Calculated properties

formula & symmetry & functional & result \\
\hline
NbWB & Cmcm & r²SCAN & unit cell volume (Z = 4) 154.9 Å³ \\
DyVO4 & I41/amd & vdW-DF2 & conventional cell volume (Z = 4) 340.8 Å³ \\
YGaV$_2$O$_8$ & I$\bar{4}$ & r²SCAN & unit-cell volume (Z = 2) 258.9 Å³ \\
YZrNi$_2$ & P2$_1$/m & r²SCAN & cell volume 145.6 Å³; number of formula units Z 2; volume per atom 18.20 Å³ \\
W$_4$Nb$_3$Mo & Cm & HSE & unit cell volume (16 atoms) 261.8 Å³ \\
Gd$_5$Ru$_2$O$_{12}$ & C2/m & r²SCAN & unit cell volume (38 atoms) 516.4 Å³ \\
γ-trititanium pentoxide & - & GFN1-xTB (tight binding) & cell volume V 303.1 Å³; number of atoms in the cell 32 \\
gamma-cesium lead triiodide & Pnma & GGA-PBEsol & volume of the conventional unit cell 875.0 Å³; number of formula units Z 4 \\